DFT results

DFT-r2SCAN predicts that neutral Ga on the Ni site (site 3 of 4) in Ni9ZnGa2 (space group P4/mmm, tetragonal) (calculated in a cell of 48 atoms) has a N(E) within ~0.4 eV of EF of 0.707 states/eV per atom, a near-EF spin polarization of -48.41 %, a net spin magnetisation per cell of 11.36 μB and a maximum site-projected spin moment of 0.530 μB.
SCAN predicts that Sr2IrO4 (space group Cmce) has a mass density of 7.43 g cm⁻³.
DFT-r2SCAN predicts that Pd16Se7 (space group I-43m) has an orientationally averaged coefficient of linear thermal expansion αL at 300 K from fully quasiharmonic r²SCAN calculations of 11.9 ppm/K and a proportion of the positive part of the thermal expansion coefficient α at 300 K cancelled by phonons with Grüneisen parameter γ < 0, from the r2SCAN functional of 4 %.
r2SCAN0 gives GaAl2B2Sb5 (space group R3m, rhombohedral) (under uniaxial strain of -1.5% in the [0001] direction, other dimensions fixed) a calculated minimum direct energy gap of 0.994 eV, an elastic strain energy of 2.836 meV atom⁻¹ and a uniaxial stress σ (positive in tension) of -2.568 GPa.